DFT results

| compound | space group | system | functional | remark | result | lab value |
|---|---|---|---|---|---|---|
| rhombohedral Ti4SnS8 | R-3m, rhombohedral | - | r²SCAN | metallic, and in good metals electrons carry most of the heat | B/G ratio 1.22; speed of sound (longitudinal) 5.05 km/s; shear sound velocity 3.16 km/s; v_m 3.48 km/s; Debye temperature 374 K; lower limit of lattice thermal conductivity 0.82 W/mK | - |
| hexagonal LaPd3Al2 | P6/mmm, hexagonal | - | r²SCAN | - | modulus of rigidity (G) 55.6 GPa; elastic modulus (E) 145 GPa; Poisson's ratio ν 0.30; crystal density 7.75 g/cm³; B 123 GPa; universal anisotropy index A^U 0.03 | - |
| tetragonal Au3Cd5 | I4/mcm, tetragonal | - | r²SCAN | - | average interband dielectric loss factor ε″ over the 800–2500 nm band 77 | - |
| orthorhombic lithium superoxide | Immm, orthorhombic | - | r²SCAN | - | temperature coefficient of resistivity at room temperature 0.37 % per K; electrical resistivity at 77 K 8.2 μΩ cm; 8 nm wire resistivity at room temperature along the best of three axes 62 μΩ cm; 300 K current-weighted mean free path of conduction electrons 3.5 nm; Drude relaxation time at room temperature 6.8 fs; electronic thermal conductivity from the Wiedemann–Franz law at room temperature 12 W/mK | - |
| trigonal LaMg2Bi2 | P-3m1, trigonal | - | r2SCAN+rVV10 | - | ε″ (interband, 3 eV) 13; ε″ (interband, 5 eV) 11 | - |
| tetragonal Ba2CuGa4Ge3 | P-4m2, tetragonal | - | r²SCAN | - | ⟨q_Bader⟩(Ba) 1.24 e; ⟨q_Bader⟩(Cu) -0.40 e; ⟨q_Bader⟩(Ga) -0.02 e; ⟨q_Bader⟩(Ge) -0.66 e | - |
| trigonal Zr7Se12 | P-31m, trigonal | - | r²SCAN | - | photon-energy span of the hyperbolic band 0.15 eV; CIELAB chroma C*_ab 9; CIE 1976 lightness (L*) 67; a* -8; b* (yellowness/blueness) 4; lowest of the three principal plasma energies 0.86 eV | - |
| tetragonal Mg2CdZnS4 | I-42m, tetragonal | - | r2SCANh | - | volume 22.4 Å3/atom | - |
| cubic OsSi (100) covered by α-AlAsO4 (01-12) | - | - | r2SCAN+rVV10 | - | interfacial work of separation 1.91 J/m^2; closest atomic contact across the interface 1.65 angstrom; interface dipole potential 0.43 eV | - |
| monoclinic K2Tl(CO3)2 | C2/m, monoclinic | - | r²SCAN | - | volume 14.6 Å3/atom | - |
| triclinic RuP3 | P-1, triclinic | 600 K | r²SCAN | - | lattice thermal conductivity along the a axis within a single 100 nm grain 9.4 W/mK; grain-interior phonon thermal conductivity parallel to b at 100 nm grain size 8.9 W/mK; lattice thermal conductivity along the c axis within a single 100 nm grain 8.2 W/mK | - |
| YZrFe8B2 | P6/mmm | - | r²SCAN | - | CIELAB lightness L* 80; redness (a*) 2; b* 2; C* (CIELAB color) 3 | - |
| triclinic NaLiAs2S4 | P1, triclinic | - | r²SCAN | - | energy offset between the first and second valence bands 0.22 eV | - |
| Ge3SeS2 | P21/m | - | r2SCAN+rVV10 | - | bulk modulus 30 GPa | - |
| monoclinic CsRb3Tl2F6 | C2/m, monoclinic | - | r²SCAN | - | hole eff. mass (b direction) 3.0 mₑ; c-axis hole effective mass 19 mₑ | - |
| TaB2 | I41/amd | - | r²SCAN | - | electrical resistivity at 300 K 9.1 μΩ cm | TaB2 (hexagonal, P6/mmm): resistivity 37 μΩ cm |
| polar orthorhombic hafnium dioxide | Pca21, orthorhombic | 600 K | r²SCAN | - | size of cubic forces relative to harmonic forces in per cent for classical thermal motion 17; four-phonon percentage of the total scattering rate of heat-carrying phonons 6; coherence contribution to lattice thermal conductivity in percent 11 | - |
| LaRh2PdGa4 | R-3m | - | r²SCAN | - | CIELAB lightness L* 76; redness (a*) 2; b* 3; C* (CIELAB color) 4 | - |
| monoclinic C4H18Cl4CoN8O4 | P21/c, monoclinic | - | r2SCAN+rVV10 | - | formation energy relative to the convex hull 44 meV/atom; cohesive energy 4.07 eV atom⁻¹; crystal density 1.91 g/cm³ | - |
| trigonal LiPbUCl6 | P-31c, trigonal | - | r2SCAN+U | - | distance between the nearest lithium and chlorine atoms 2.60 angstrom; distance between the nearest uranium and chlorine atoms 2.77 angstrom; distance between the nearest lead and chlorine atoms 2.91 angstrom | - |
| La6Ir4Ag | Cmcm | 193Ir Mössbauer spectrum | r²SCAN | - | mean isomer shift δ with respect to metallic iridium 3.51 mm/s | - |
| rhombohedral Ga4AlSb5 | R3m, rhombohedral | 600 K | r2SCAN+rVV10 | - | κ_L 13 W/mK; κ_lat without phonon-isotope scattering 13 W/mK; κ_lat (grain size 100 nm) 5.4 W/mK; thermal diffusivity α (lattice only) 9.1 mm²/s; heat capacity at constant volume (C_v) 1.43 MJ/(m³ K); anharmonic phonon linewidth as a percentage of phonon frequency (weighted by heat capacity) 1.2 | - |
| Mn6GeSi | P4/mmm | (100) surface | r²SCAN | - | surface energy γ 1.88 J/m^2 | - |
| monoclinic Rb6Br5 | C2/m, monoclinic | - | HSE | - | calculated band gap 0.07 eV | - |
| Sb4Se3 | Pnma | at 1 GPa | r2SCAN+D3(BJ) | - | calculated band gap 1.13 eV | - |
| K2Mn3Te4 | Ibam | - | r2SCAN+rVV10 | - | u_rms(K) along a at 298 K 0.175 angstrom; b-axis RMS displacement of K at 298 K 0.171 angstrom; rms displacement of K along c at 298 K 0.192 angstrom; u_rms(Mn) along a at 298 K 0.133 angstrom; b-axis RMS displacement of Mn at 298 K 0.134 angstrom; rms displacement of Mn along c at 298 K 0.141 angstrom | - |
| tetragonal MgHf2Pd9 | P4/mmm, tetragonal | - | r²SCAN | - | C11 235 GPa; C12 142 GPa; C13 140 GPa; C33 221 GPa; C44 97.7 GPa; C66 99.3 GPa | - |
| hexagonal Zr3Fe3CuGe2 | P-62m, hexagonal | - | r²SCAN | - | intensity reflection coefficient at 450 nm 53 %; intensity reflection coefficient at 550 nm 50 %; intensity reflection coefficient at 633 nm 49 %; intensity reflection coefficient at 650 nm 49 % | - |
| trigonal bismuth telluride iodide | P3m1, trigonal | 300 K | r2SCAN+rVV10 | - | phonon frequency at which cumulative κ_lat reaches 50% of the total 31 1/cm; phonon frequency at which cumulative κ_lat reaches 90% of the total 68 1/cm | - |
| tetragonal Y2Cu4AgGa3 | P-4m2, tetragonal | - | r²SCAN | - | worst-axis resistivity scaling figure of merit ρ_0 × λ 22.3 ×10⁻¹⁶ Ω m² | - |
| LaIrGaN | P4/nmm | - | r2SCAN+SOC | - | ΔH_f -0.97 eV atom⁻¹ | - |
| Li7NbO6 | R3 | Nb on Li's site, site 3a at 0 0 0 | DD-RSH-CAM | The perfect crystal gains by a distortion that a defect or a carrier set off in another calculation, so it is probably unstable at 0 K, and these numbers are for the undistorted form | E(+4/+3) - E_VBM 3.32 eV; E_CBM - E(+4/+3) 3.95 eV; E(−1/−2) - E_VBM 6.82 eV; E_CBM - E(−1/−2) 0.45 eV | - |